| crystal | space group | functional | result |
|---|---|---|---|
| Zn6ScTi2O4N5 | Cmc2_1 | DFT-HSE06 | computed least direct gap 3.79 eV; density 5.03 g/cm³; energy above competing phases 49 meV/atom |
| LiAcTh2N4 | Cmcm | r2SCAN shifted to the HSE06 gap + SOC | computed onset above band gap 0.82 eV; onset of direct absorption at 10 per μm 3.29 eV; direct absorption at 589 nm 1.5 per μm; efficiency of an ideal solar cell 0.5 μm thick by direct absorption 13.7 % |